DFT results

| crystal | theory | remark | n-type Schottky barrier [eV] | p-type Schottky barrier [eV] |
|---|---|---|---|---|
| Fd-3m LiGa(110) on Pnma Ca2Si(011) | r2SCAN+rVV10 with HSE06 band edges | this method failed a lab check: a barrier's change between two metals on one substrate | 0.54 | 0.14 |